CsGaSe2 (space group C2/c) / r2SCAN / volume of the conventional unit cell (Z = 4): 559.8 Å³
MgNiSi (space group #139) / r2SCAN / volume of the conventional unit cell: 179.4 Å³ / number of formula units Z: 4
BiIO₆Rb₂ (space group #225) / HSE06 / volume of the conventional unit cell: 602.5 Å³ / number of formula units Z: 4
Co5IrTe12 (space group C2/m) / r2SCAN+rVV10 / volume of the conventional unit cell: 842.8 Å³ / number of atoms in the cell: 36
Co₂Ir₆Ni (space group #69) / PET-OMat-S (machine-learned potential) / volume of the conventional unit cell (36 atoms): 480.8 Å³
Ag₃F₇Fe (space group #65) / SevenNet-0 (machine-learned potential) / volume of the conventional unit cell (Z = 2): 329.6 Å³ / volume per atom: 14.98 Å³
AsCaCu₄Sb (space group #65) / PBEsol / volume of the conventional unit cell: 460.6 Å³ / number of atoms in the cell: 28 / volume per atom: 16.45 Å³
NiPd₈Pt (space group #65) / EAM (force field) / volume of the conventional unit cell: 287.1 Å³ / number of formula units Z: 2 / volume per atom: 14.35 Å³
NbO-type molybdenum mononitride / r2SCAN / volume of the conventional unit cell: 68.64 Å³ / number of formula units Z: 3 / volume per atom: 11.44 Å³
AuRbSSe (space group #26) / LDA / volume of the conventional unit cell: 207.9 Å³ / number of atoms in the cell: 8
BK₂O₄Sc (space group #216) / r2SCAN / volume of the conventional unit cell (Z = 4): 483.0 Å³
MgMoO2(SeO4) (space group P21212) / r2SCAN+U / volume of the conventional unit cell (Z = 2): 227.9 Å³ / volume per atom: 12.66 Å³
V2MoO6F4 (space group P21) / r2SCAN+rVV10 / volume of the conventional unit cell (26 atoms): 324.7 Å³ / volume per atom: 12.49 Å³
Cr₂MnO₈Ta (space group #65) / r2SCAN+U / volume of the conventional unit cell (24 atoms): 243.4 Å³ / volume per atom: 10.14 Å³
Ag₄Ca₂La (space group #71) / r2SCAN / volume of the conventional unit cell (14 atoms): 365.4 Å³ / volume per atom: 26.10 Å³
Al₃AsB₂N₆ (space group #156) / PBE / volume of the conventional unit cell: 115.6 Å³ / number of formula units Z: 1 / volume per atom: 9.635 Å³
Cs₂CuSe₄Ta (space group #70) / r2SCAN / volume of the conventional unit cell: 2196 Å³ / number of formula units Z: 8 / volume per atom: 34.32 Å³
GaO₃Sc (space group #148) / MACE-MPA-0 (machine-learned potential) / volume of the conventional unit cell (hexagonal axes): 659.2 Å³ / number of atoms in the cell: 60
Hg6S5Se (space group C222) / PET-OMat-S+D3(BJ) (machine-learned potential) / volume of the conventional unit cell (24 atoms): 636.0 Å³
CsK₃ (space group #225) / r2SCAN / volume of the conventional unit cell: 1379 Å³ / number of formula units Z: 4 / volume per atom: 86.20 Å³
Ag₂MgY (space group #123) / r2SCAN / volume of the conventional unit cell (Z = 1): 84.37 Å³
Ni3(BO3)2 (space group Pnnm) / revPBE / volume of the conventional unit cell: 210.1 Å³ / number of formula units Z: 2
CaCrF₅ (space group #15) / r2SCAN+U / volume of the conventional unit cell (Z = 4): 395.6 Å³
Ni₆TiZn (space group #65) / HISS / volume of the conventional unit cell (Z = 2): 178.4 Å³ / volume per atom: 11.15 Å³
GaIn₃N₄ (space group #215) / PBE / volume of the conventional unit cell: 119.2 Å³ / number of atoms in the cell: 8 / volume per atom: 14.90 Å³
AuBa₂ (space group #166) / r2SCAN+rVV10 / volume of the conventional unit cell (hexagonal axes): 436.1 Å³ / number of atoms in the cell: 9 / volume per atom: 48.45 Å³
Cs (space group Im-3m) / r2SCAN / volume of the conventional unit cell (2 atoms): 246.4 Å³
Al₄Se₂SiSn (space group #82) / PET-OMat-S (machine-learned potential) / volume of the conventional unit cell (16 atoms): 412.4 Å³
K2LiFeCl6 (space group P21/c) / r2SCAN+U+rVV10 / volume of the conventional unit cell (Z = 2): 462.2 Å³
Cs2NaCoI6 (space group Fm-3m) / r2SCAN / volume of the conventional unit cell (40 atoms): 1574 Å³ / volume per atom: 39.35 Å³
Ni₅Zr (space group #12) / PET-OMat-S (machine-learned potential) / volume of the conventional unit cell (Z = 2): 148.2 Å³
wurtzite zinc sulfide (space group #186) / r2SCAN+D3(BJ) / volume of the conventional unit cell: 76.70 Å³ / number of formula units Z: 2